Calculated properties

Within DFT-PBEsol, HfZrIr₆B in F-43m is found to have a unit cell volume (36 atoms) of 515.9 Å³.
CaPd₃Ti₄O₁₂ in Im-3 was studied in DFT-r2SCAN, where its unit cell volume equals 420.8 Å³ and its number of formula units Z equals 2.
rhombohedral NaN₃ was studied in DFT-r2SCAN, where its unit-cell volume (hexagonal axes) equals 172.2 Å³, its number of atoms in the cell equals 12 and its volume per atom equals 14.35 Å³.
Ni₂PtCu₂Ga₂ in C2/m was studied in DFT-r2SCAN, where its cell volume V (14 atoms) equals 175.0 Å³ and its volume per atom equals 12.50 Å³.
Within DFT-r2SCAN, PrNi₃O₆ in C2 is found to have a unit cell volume of 241.8 Å³ and a number of formula units Z of 2.
Within DFT-r2SCAN, Ti₈Al₃Ga₃ in C2/m is found to have a unit cell volume of 443.0 Å³ and a number of formula units Z of 2.
Within DFT-PBEsol, TiAl₂ in P-3m1 is found to have a volume of the conventional unit cell (3 atoms) of 48.90 Å³.
BeTl₂PbTe₄ in Fmm2 was studied in DFT-r2SCAN, where its conventional cell volume (96 atoms) equals 3081 Å³.
Within rMS-RPBEl, MoRh₂Zn in P4/mmm is found to have a cell volume (Z = 1) of 55.82 Å³.
zincblende HgTe was studied in SevenNet-l3i5 (machine-learned potential), where its unit cell volume equals 295.5 Å³, its number of atoms in the cell equals 8 and its volume per atom equals 36.93 Å³.
Within DFT-r2SCAN, ScHfSn in P4/nmm is found to have a unit-cell volume of 140.0 Å³ and a number of atoms in the cell of 6.
Within optB88-vdW, Na2PdCl6 in R-3 is found to have a unit-cell volume (hexagonal axes) of 619.3 Å³ and a number of atoms in the cell of 27.
HfTi₂C₂N in P-3m1 was studied in PET-OMAD-S (machine-learned potential), where its cell volume equals 62.81 Å³ and its number of formula units Z equals 1.
Within DFT-r2SCAN, Sr₆Ag₂In in Immm is found to have a volume of the unit cell (Z = 4) of 1385 Å³ and a volume per atom of 38.46 Å³.
La₃FeGa₅ in P-62m was studied in DFT-r2SCAN, where its unit cell volume (9 atoms) equals 202.6 Å³.
Within r2SCAN+U+rVV10, Ni3(PO4)2·8H2O in C2/m is found to have a cell volume of 567.6 Å³ and a number of formula units Z of 2.
ferroelectric LiTaO₃ in R3c was studied in PET-OMAD-S (machine-learned potential), where its cell volume V (hexagonal axes, 30 atoms) equals 314.8 Å³.
ZrAuGe in P-6m2 was studied in DFT-r2SCAN, where its unit cell volume (Z = 2) equals 110.0 Å³.
SrO in P6₃/mmc was studied in rigid-ion Morse (force field), where its cell volume V equals 83.94 Å³ and its number of formula units Z equals 2.
Sr₂TeH₂ in I4/mmm was studied in DFT-r2SCAN, where its unit-cell volume equals 227.0 Å³ and its number of formula units Z equals 2.
Within DFT-r2SCAN, InSbSe in Pnma is found to have a volume of the unit cell of 371.0 Å³ and a number of formula units Z of 4.
KH₂NiPO₅ in Pmn2₁ was studied in DFT-HSE06, where its unit cell volume equals 218.2 Å³ and its number of atoms in the cell equals 20.
Within PET-OMAD-S (machine-learned potential), NaLaTi₂O₆ in P4/mmm is found to have a cell volume (10 atoms) of 116.3 Å³.
Within DFT-PBE, Gd₃Sc₃Pd₂Ge in P-62m is found to have a volume of the conventional unit cell of 211.8 Å³ and a number of formula units Z of 1.
Within HSE06+D3, BiSbSe₂S in Pnma is found to have a cell volume V of 506.8 Å³ and a number of formula units Z of 4.
Within DFT-PBEsol, Hf₂NbMo₃N₆ in P-62m is found to have a volume of the conventional unit cell of 126.7 Å³ and a number of atoms in the cell of 12.
Within r2SCAN+rVV10, HfIn₂SiTe in P4/nmm is found to have a unit-cell volume of 230.4 Å³ and a number of formula units Z of 2.
Sc₂PbZrO₆ in Pmn2₁ was studied in DFT-PBE, where its unit cell volume (Z = 2) equals 256.7 Å³.
Within DFT-r2SCAN, YLu₃Sc₄In₂N₁₀ in C2 is found to have a volume of the conventional unit cell of 506.0 Å³ and a number of atoms in the cell of 40.
LaPd₁₂ in I4/mmm was studied in DFT-r2SCAN, where its cell volume V equals 431.1 Å³ and its number of formula units Z equals 2.
RbGdSe₂ in R-3m was studied in DFT-r2SCAN, where its volume of the unit cell (hexagonal axes) equals 376.5 Å³, its number of formula units Z equals 3 and its volume per atom equals 31.38 Å³.
InSnSb in P3m1 was studied in r2SCAN+rVV10, where its volume of the conventional unit cell (3 atoms) equals 86.31 Å³.